HISS+SOC run on In2Al2N3As (Cm) finished: conventional cell volume = 242.8 Å³, number of formula units Z = 2
r²SCAN run on Sr4PbS5 (I4/mmm) finished: conventional cell volume = 548.2 Å³, number of atoms in the cell = 20
MS1 run on GeSiC (P3̄m1) finished: conventional cell volume (Z = 2) = 88.73 Å³
MS2 run on MoV (Pm3̄m) finished: conventional cell volume = 28.54 Å³, number of formula units Z = 1
r²SCAN run on Cs₄IrS₃O (P1) (remark: not the ground state) finished: conventional cell volume (Z = 1) = 293.7 Å³, volume per atom = 32.63 Å³
HSE run on AuTi₂As₃ (P4̄m2) finished: conventional cell volume = 102.8 Å³, number of atoms in the cell = 6, volume per atom = 17.13 Å³
r2SCAN+D3(BJ)-ATM run on C6H3F3 (C2/c) finished: conventional cell volume = 519.0 Å³, number of atoms in the cell = 48
r²SCAN run on Na₃LiBr₄ (P4̄3m) finished: conventional cell volume = 255.2 Å³, number of formula units Z = 1, volume per atom = 31.90 Å³
GGA-PBEsol run on Sc2TlInSe4 (P2/m) finished: conventional cell volume = 197.3 Å³, number of atoms in the cell = 8
r²SCAN run on CaAu(SeO₃)₂ (C2/c) finished: conventional cell volume = 613.6 Å³, number of atoms in the cell = 40, volume per atom = 15.34 Å³
GGA-PBEsol run on La₂VNiO₆ (R3̄) (remark: not the ground state) finished: conventional cell volume (hexagonal axes, Z = 3) = 345.5 Å³
r2SCAN+SOC run on Nb₈In (I4/mmm) finished: conventional cell volume = 332.3 Å³, number of formula units Z = 2, volume per atom = 18.46 Å³
r²SCAN run on Na₄AlTiSi₂O₈(PO₄) (Cc) finished: conventional cell volume (84 atoms) = 949.2 Å³
LDA run on MgLaYAl (F4̄3m) finished: conventional cell volume = 402.3 Å³, number of formula units Z = 4, volume per atom = 25.14 Å³
r²SCAN run on SrY₄Rh₅ (P4/mmm) finished: conventional cell volume (Z = 1) = 205.8 Å³
r²SCAN run on LiPt2Al (Fm-3m) finished: conventional cell volume = 212.3 Å³, number of atoms in the cell = 16
r²SCAN run on Mg₂AlCr₃S₈ (R3̄m) finished: conventional cell volume (hexagonal axes) = 790.4 Å³, number of atoms in the cell = 42
HISS run on Ta₂VB₄ (Immm) finished: conventional cell volume = 134.8 Å³, number of atoms in the cell = 14
HSE run on AuZnGe (F4̄3m) finished: conventional cell volume = 227.1 Å³, number of formula units Z = 4
GGA-PBE run on rock-salt lanthanum phosphide (Fm3̄m) finished: conventional cell volume (Z = 4) = 221.7 Å³
GGA-PBEsol run on rock-salt vanadium carbide finished: conventional cell volume (8 atoms) = 70.19 Å³, volume per atom = 8.774 Å³
SevenNet-l3i5 (machine-learned potential) run on ordered LaCo₄Al₀.₅Ga₀.₅ (Immm) (remark: doubtful: it relaxed to a cell whose proportions differ from the given one's by over 8%) finished: conventional cell volume = 356.5 Å³, number of atoms in the cell = 24, volume per atom = 14.86 Å³
r²SCAN run on Sc₃ZrPd₂ (P4/mmm) finished: conventional cell volume (6 atoms) = 118.6 Å³
r2SCAN+U run on Rb₂Pu₃TiO₁₂ (R3̄) finished: conventional cell volume (hexagonal axes, Z = 3) = 925.0 Å³, volume per atom = 17.13 Å³
HSE run on NaAlSe₂ (I4/mcm) finished: conventional cell volume = 370.1 Å³, number of formula units Z = 4, volume per atom = 23.13 Å³
BEEF-vdW run on rock-salt thorium mononitride finished: conventional cell volume = 139.5 Å³, number of formula units Z = 4
GGA-PBEsol run on Y₄HfC₃N₂ (Cm) finished: conventional cell volume (Z = 2) = 288.5 Å³
GGA-PBEsol run on CsCu₃Se₃ (Pm3̄n) finished: conventional cell volume = 308.3 Å³, number of atoms in the cell = 14
GGA-PBEsol run on CaGaAl (P-6m2) finished: conventional cell volume (3 atoms) = 64.02 Å³, volume per atom = 21.34 Å³
GGA-PBEsol run on Ga₄Al₂As₅Sb (P3m1) finished: conventional cell volume (Z = 1) = 284.9 Å³, volume per atom = 23.74 Å³
r²SCAN run on HfTe (Pnma) finished: conventional cell volume = 191.4 Å³, number of formula units Z = 4, volume per atom = 23.93 Å³
vdW-DF-cx run on ordered SnS₀.₅Se₀.₇₅Te₀.₇₅ (P3m1) (remark: doubtful: it relaxed to a cell whose proportions differ from the given one's by over 8%) finished: conventional cell volume (12 atoms) = 318.0 Å³